Simulation summary

[hybrid DFT (HSE06)] Sc₆AlGaO in F4̄3m, No. 216: unit cell volume = 681.0 Å³, number of atoms in the cell = 36, volume per atom = 18.92 Å³
[DFT (r2SCAN)] Ag₂ZnF₅ in Cmcm, No. 63: unit cell volume (32 atoms) = 495.4 Å³, volume per atom = 15.48 Å³
[DFT (r2SCAN)] YPtAg in Cmcm, No. 63: unit cell volume (12 atoms) = 244.8 Å³
[r²SCAN+rVV10] LaAgSb in P6₃/mmc, No. 194: unit cell volume (12 atoms) = 322.8 Å³
[DFT (PBEsol)] AlInTa₂O₈ in Cm, No. 8: unit cell volume = 313.9 Å³, number of atoms in the cell = 24
[PET-MAD-S 1.6 (machine-learned potential)] Na6CS in P-6m2: unit cell volume = 167.7 Å³, number of formula units Z = 1
[DFT (r2SCAN)] NaCuNb₂S₄ in P2/m, No. 10: unit cell volume (16 atoms) = 273.4 Å³
[r²SCAN+rVV10+SOC] Hf₂Ga in I4/mcm, No. 140: unit cell volume (Z = 4) = 232.0 Å³
[r²SCAN+D3(BJ)] MoNbS₂Se₂ in Amm2, No. 38: unit cell volume = 239.1 Å³, number of atoms in the cell = 12, volume per atom = 19.93 Å³
[DFT (r2SCAN)] Mn₂CuZn₁₂ in Pmmm, No. 47: unit cell volume = 221.1 Å³, number of formula units Z = 1
[PET-OMAD-S+D3(BJ) (machine-learned potential)] TaMoReS6 in Cm: unit cell volume (Z = 2) = 296.6 Å³, volume per atom = 16.48 Å³
[DFT (r2SCAN)] LiAlCr₄S₈ in F4̄3m, No. 216: unit cell volume = 1005 Å³, number of atoms in the cell = 56
[r²SCAN+U] BaCo₂(PO₄)₂ in P3̄, No. 147: unit cell volume (Z = 1) = 200.3 Å³
[vdW-DF3-opt2] Sr₄SiGeO₈ in F222, No. 22: unit cell volume = 869.5 Å³, number of formula units Z = 4
[MACE-MPA-0 (machine-learned potential)] Al₂GaN₃ in Cmc2₁, No. 36: unit cell volume = 264.2 Å³, number of formula units Z = 4, volume per atom = 11.01 Å³
[PET-OMat-S (machine-learned potential)] Ta₂NbN₃ in P6₃/mmc, No. 194: unit cell volume (12 atoms) = 131.8 Å³, volume per atom = 10.99 Å³